DFT results

Calculations on Sr6Cu(CN2)2N3 (P21/c) with r2SCAN + spin-orbit coupling (remark: The undoped crystal's own electrons and holes change the coefficient by 10 μV/K or more up to 10¹⁸ per cm³ at 900 K, and the second set's often at heavier doping and lower temperature too. Those values hang on the gap, and on giving electrons and holes the same relaxation time. r2SCAN usually makes a gap too narrow. HSE06 gives these bands a gap of 2.31 eV; The holes are so heavy that they may hop rather than move in bands, which the calculation assumes) yield an intrinsic charge-carrier density (ni, 900 K) of 6.2e+16 cm⁻³.

With r2SCAN + spin-orbit coupling, we obtain for Ag2 S1 Sn1 Te3 Zn1 (Cm) (remark: The undoped crystal's own electrons and holes change the coefficient by 10 μV/K or more up to 10¹⁹ per cm³ at 300 K, up to 10²⁰ at 600 K and up to 10²⁰ at 900 K, and the second set's often at heavier doping and lower temperature too. Those values, of which some even have their sign reversed, hang on the gap, and on giving electrons and holes the same relaxation time. r2SCAN usually makes a gap too narrow. HSE06 gives these bands a gap of 0.39 eV) an intrinsic charge-carrier density (ni, 300 K) of 1.3e+18 cm⁻³, an intrinsic charge-carrier density (ni, 600 K) of 1e+19 cm⁻³ and an intrinsic charge-carrier density (ni, 900 K) of 3.4e+19 cm⁻³.

Calculations on As1 Cu1 Mg1 (P4/nmm) with HSE06 + spin-orbit coupling yield an intrinsic charge-carrier density (ni, 300 K) of 3e+17 cm⁻³, an intrinsic charge-carrier density (ni, 600 K) of 5.7e+18 cm⁻³ and an intrinsic charge-carrier density (ni, 900 K) of 2.1e+19 cm⁻³.

With HSE06 + spin-orbit coupling, we obtain for Ag1 Hg2 In1 Te4 (I-42m) an intrinsic charge-carrier density (ni, 300 K) of 1e+16 cm⁻³, an intrinsic charge-carrier density (ni, 600 K) of 3.7e+17 cm⁻³ and an intrinsic charge-carrier density (ni, 900 K) of 1.7e+18 cm⁻³.

With r2SCAN + spin-orbit coupling, we obtain for CsGeTaS5 (P-1) (remark: The undoped crystal's own electrons and holes change the coefficient by 10 μV/K or more up to 10¹⁸ per cm³ at 900 K, and the second set's often at heavier doping and lower temperature too. Those values hang on the gap, and on giving electrons and holes the same relaxation time. r2SCAN usually makes a gap too narrow. HSE06 gives these bands a gap of 1.70 eV) an intrinsic charge-carrier density (ni, 600 K) of 2e+15 cm⁻³ and an intrinsic charge-carrier density (ni, 900 K) of 2e+17 cm⁻³.

Calculations on CaGa2As2 (R-3m) with r2SCAN + spin-orbit coupling (remark: The undoped crystal's own electrons and holes change the coefficient by 10 μV/K or more up to 10¹⁹ per cm³ at 600 K and up to 10¹⁹ at 900 K, and the second set's often at heavier doping and lower temperature too. Those values hang on the gap, and on giving electrons and holes the same relaxation time. r2SCAN usually makes a gap too narrow. HSE06 gives these bands a gap of 0.38 eV) yield an intrinsic charge-carrier density (ni, 300 K) of 1.3e+17 cm⁻³, an intrinsic charge-carrier density (ni, 600 K) of 2.2e+18 cm⁻³ and an intrinsic charge-carrier density (ni, 900 K) of 8.2e+18 cm⁻³.

Calculations on ordered Sn0.25Ge0.5Si0.25 (I-42d) with r2SCAN + spin-orbit coupling (remark: The undoped crystal's own electrons and holes change the coefficient by 10 μV/K or more up to 10¹⁸ per cm³ at 600 K and up to 10¹⁹ at 900 K, and the second set's often at heavier doping and lower temperature too. Those values, of which some even have their sign reversed, hang on the gap, and on giving electrons and holes the same relaxation time. r2SCAN usually makes a gap too narrow. HSE06 gives these bands a gap of 0.92 eV) yield an intrinsic charge-carrier density (ni, 300 K) of 1.2e+14 cm⁻³, an intrinsic charge-carrier density (ni, 600 K) of 1.3e+17 cm⁻³ and an intrinsic charge-carrier density (ni, 900 K) of 1.9e+18 cm⁻³.

With r2SCAN + spin-orbit coupling, we obtain for ordered GeSe0.5S0.5 (Pmc21) (remark: The undoped crystal's own electrons and holes change the coefficient by 10 μV/K or more up to 10¹⁸ per cm³ at 900 K, and the second set's often at heavier doping and lower temperature too. Those values hang on the gap, and on giving electrons and holes the same relaxation time. r2SCAN usually makes a gap too narrow. HSE06 gives these bands a gap of 1.51 eV) an intrinsic charge-carrier density (ni, 600 K) of 7.8e+14 cm⁻³ and an intrinsic charge-carrier density (ni, 900 K) of 9.5e+16 cm⁻³.

With HSE06 + spin-orbit coupling, we obtain for Ca1 Mg1 P2 Sr1 (Cmc21) an intrinsic charge-carrier density (ni, 900 K) of 8.6e+14 cm⁻³.

With HSE06 + spin-orbit coupling, we obtain for K2 Se2 (P-62m) an intrinsic charge-carrier density (ni, 900 K) of 1.2e+16 cm⁻³.

With r2SCAN + spin-orbit coupling, we obtain for As3 Ca5 F1 (I4/mcm) an intrinsic charge-carrier density (ni, 600 K) of 2.7e+14 cm⁻³ and an intrinsic charge-carrier density (ni, 900 K) of 3.8e+16 cm⁻³.

Calculations on La2AgP2O (C2/m) with r2SCAN + spin-orbit coupling (remark: The undoped crystal's own electrons and holes change the coefficient by 10 μV/K or more up to 10¹⁹ per cm³ at 600 K and up to 10²⁰ at 900 K, and the second set's often at heavier doping and lower temperature too. Those values hang on the gap, and on giving electrons and holes the same relaxation time. r2SCAN usually makes a gap too narrow. HSE06 gives these bands a gap of 0.57 eV) yield an intrinsic charge-carrier density (ni, 300 K) of 3.1e+16 cm⁻³, an intrinsic charge-carrier density (ni, 600 K) of 2.5e+18 cm⁻³ and an intrinsic charge-carrier density (ni, 900 K) of 1.4e+19 cm⁻³.

Calculations on In2 P2 Sr1 (R-3m) with r2SCAN + spin-orbit coupling (remark: The undoped crystal's own electrons and holes change the coefficient by 10 μV/K or more up to 10¹⁸ per cm³ at 900 K, and the second set's often at heavier doping and lower temperature too. Those values hang on the gap, and on giving electrons and holes the same relaxation time. r2SCAN usually makes a gap too narrow. HSE06 gives these bands a gap of 0.95 eV) yield an intrinsic charge-carrier density (ni, 600 K) of 6.5e+15 cm⁻³ and an intrinsic charge-carrier density (ni, 900 K) of 1.9e+17 cm⁻³.

Calculations on Ag3 O4 V1 (I-42m) with r2SCAN + spin-orbit coupling (remark: The undoped crystal's own electrons and holes change the coefficient by 10 μV/K or more up to 10¹⁸ per cm³ at 600 K and up to 10¹⁹ at 900 K, and the second set's often at heavier doping and lower temperature too. Those values, of which some even have their sign reversed, hang on the gap, and on giving electrons and holes the same relaxation time. r2SCAN usually makes a gap too narrow. HSE06 gives these bands a gap of 1.98 eV) yield an intrinsic charge-carrier density (ni, 600 K) of 5.6e+16 cm⁻³ and an intrinsic charge-carrier density (ni, 900 K) of 1.6e+18 cm⁻³.

Calculations on In1 Sr1 (Fdd2) with r2SCAN + spin-orbit coupling (remark: The undoped crystal's own electrons and holes change the coefficient by 10 μV/K or more up to 10²⁰ per cm³ at 300 K, up to 10²¹ at 600 K and up to 10²¹ at 900 K, and the second set's often at heavier doping and lower temperature too. Those values, of which some even have their sign reversed, hang on the overlap, and on giving electrons and holes the same relaxation time. r2SCAN can close a real gap. HSE06 gives these bands no gap) yield an intrinsic charge-carrier density (ni, 300 K) of 1.5e+20 cm⁻³, an intrinsic charge-carrier density (ni, 600 K) of 2.4e+20 cm⁻³ and an intrinsic charge-carrier density (ni, 900 K) of 3.7e+20 cm⁻³.

With HSE06 + spin-orbit coupling, we obtain for Nb1 Rh1 Si1 (Pnma) an intrinsic charge-carrier density (ni, 300 K) of 5.2e+20 cm⁻³, an intrinsic charge-carrier density (ni, 600 K) of 6.1e+20 cm⁻³ and an intrinsic charge-carrier density (ni, 900 K) of 7.6e+20 cm⁻³.

Calculations on Sn2Sb2Te5 (P-3m1) with HSE06 + spin-orbit coupling yield an intrinsic charge-carrier density (ni, 300 K) of 8.4e+16 cm⁻³, an intrinsic charge-carrier density (ni, 600 K) of 2.8e+18 cm⁻³ and an intrinsic charge-carrier density (ni, 900 K) of 1.4e+19 cm⁻³.

With HSE06 + spin-orbit coupling, we obtain for Au1 Sc1 Si1 (P-6m2) an intrinsic charge-carrier density (ni, 300 K) of 2.5e+20 cm⁻³, an intrinsic charge-carrier density (ni, 600 K) of 2.9e+20 cm⁻³ and an intrinsic charge-carrier density (ni, 900 K) of 3.6e+20 cm⁻³.

Calculations on Sr5Si3 (I4/mcm) with r2SCAN + spin-orbit coupling (remark: The undoped crystal's own electrons and holes change the coefficient by 10 μV/K or more up to 10²¹ per cm³ at 300 K, up to 10²¹ at 600 K and up to 10²¹ at 900 K, and the second set's often at heavier doping and lower temperature too. Those values hang on the overlap, and on giving electrons and holes the same relaxation time. r2SCAN can close a real gap. HSE06 gives these bands no gap) yield an intrinsic charge-carrier density (ni, 300 K) of 4.7e+20 cm⁻³, an intrinsic charge-carrier density (ni, 600 K) of 5.4e+20 cm⁻³ and an intrinsic charge-carrier density (ni, 900 K) of 6.7e+20 cm⁻³.

Calculations on Ag2 Cd1 Se2 Si1 Te2 (Fmm2) with r2SCAN + spin-orbit coupling (remark: The undoped crystal's own electrons and holes change the coefficient by 10 μV/K or more up to 10¹⁸ per cm³ at 600 K and up to 10¹⁹ at 900 K, and the second set's often at heavier doping and lower temperature too. Those values, of which some even have their sign reversed, hang on the gap, and on giving electrons and holes the same relaxation time. r2SCAN usually makes a gap too narrow. HSE06 gives these bands a gap of 0.91 eV) yield an intrinsic charge-carrier density (ni, 300 K) of 8.9e+14 cm⁻³, an intrinsic charge-carrier density (ni, 600 K) of 2.3e+17 cm⁻³ and an intrinsic charge-carrier density (ni, 900 K) of 2.1e+18 cm⁻³.

Calculations on Al1 Ge1 Se1 (R-3m) with HSE06 + spin-orbit coupling yield an intrinsic charge-carrier density (ni, 600 K) of 3.4e+14 cm⁻³ and an intrinsic charge-carrier density (ni, 900 K) of 3.7e+16 cm⁻³.

With DFT-HSE06, we obtain for DyH3 (P-3c1) an intrinsic charge-carrier density (ni, 300 K) of 7.4e+16 cm⁻³, an intrinsic charge-carrier density (ni, 600 K) of 1.8e+18 cm⁻³ and an intrinsic charge-carrier density (ni, 900 K) of 6.5e+18 cm⁻³.

With HSE06 + spin-orbit coupling, we obtain for Mg1 O3 Sn2 (Pnma) an intrinsic charge-carrier density (ni, 900 K) of 3.5e+15 cm⁻³.

Calculations on Ba1 Hf1 N2 (P4/nmm) with r2SCAN + spin-orbit coupling yield an intrinsic charge-carrier density (ni, 900 K) of 6e+15 cm⁻³.